1. InErPbCl6 [P-31c, #163]: r2SCAN+rVV10 field gradient Vzz (Pb) 6.01 ×10²¹ V/m², field gradient's asymmetry (Pb) 0.00, field gradient Vzz (In) 0.94 ×10²¹ V/m², field gradient's asymmetry (In) 0.00, quadrupole coupling size (In) 17.6 MHz, highest NQR line (In) 2.94 MHz
2. AlY2Ge2 [Immm, #71]: r²SCAN field gradient Vzz (Ge) 11.4 ×10²¹ V/m², field gradient's asymmetry (Ge) 0.69, quadrupole coupling size (Ge) 54.0 MHz, highest NQR line (Ge) 8.64 MHz
3. Ni6BAs2 [P-62m, #189]: r²SCAN field gradient Vzz (B) -0.34 ×10²¹ V/m², field gradient's asymmetry (B) 0.00, quadrupole coupling size (B) 0.331 MHz, highest NQR line (B) 0.166 MHz, field gradient Vzz (As) 6.03 ×10²¹ V/m², field gradient's asymmetry (As) 0.00
4. NaInO2 [R-3m]: r²SCAN field gradient Vzz (Na) -0.41 ×10²¹ V/m², field gradient's asymmetry (Na) 0.00, quadrupole coupling size (Na) 1.03 MHz, highest NQR line (Na) 0.516 MHz, field gradient Vzz (In) 4.50 ×10²¹ V/m², field gradient's asymmetry (In) 0.00
5. BiY3Sb2 [P-3m1, #164]: r2SCAN+rVV10 field gradient Vzz (Bi) 0.58 ×10²¹ V/m², field gradient's asymmetry (Bi) 0.00, quadrupole coupling size (Bi) 5.90 MHz, highest NQR line (Bi) 0.983 MHz, field gradient Vzz (Sb) -0.26 ×10²¹ V/m², field gradient's asymmetry (Sb) 0.00
6. SnIn2CaTe4 [P2/m, #10]: r2SCAN+rVV10 field gradient Vzz (Ca) -0.33 ×10²¹ V/m², field gradient's asymmetry (Ca) 0.02, quadrupole coupling size (Ca) 0.329 MHz, highest NQR line (Ca) 0.070 MHz, field gradient Vzz (Sn) -2.32 ×10²¹ V/m², field gradient's asymmetry (Sn) 0.86
7. Zn2RhO4 [P4122]: r²SCAN field gradient Vzz (Rh) -14.2 ×10²¹ V/m², field gradient's asymmetry (Rh) 0.12
8. Pd6Au2Si [Amm2]: r²SCAN field gradient Vzz (Si) 1.86 ×10²¹ V/m²
9. MgTl2BrCl3 [Immm, #71]: r2SCAN+rVV10 field gradient Vzz (Tl) -6.50 ×10²¹ V/m², field gradient's asymmetry (Tl) 0.59, field gradient Vzz (Mg) 0.68 ×10²¹ V/m², field gradient's asymmetry (Mg) 0.72, quadrupole coupling size (Mg) 3.25 MHz, highest NQR line (Mg) 0.900 MHz
10. C7H16AgN3O4 [P-1]: r2SCAN+rVV10 field gradient Vzz (Ag) -26.9 ×10²¹ V/m², field gradient's asymmetry (Ag) 0.08
11. Tl4VF7 [C2/m]: r2SCAN+U field gradient Vzz (V) -7.69 ×10²¹ V/m², field gradient's asymmetry (V) 0.37, quadrupole coupling size (V) 9.67 MHz, highest NQR line (V) 2.04 MHz
12. Ba8AuN2 [C2/m]: r2SCAN+rVV10 field gradient Vzz (N) 0.39 ×10²¹ V/m², field gradient's asymmetry (N) 0.85, quadrupole coupling size (N) 0.194 MHz, highest NQR line (N) 0.187 MHz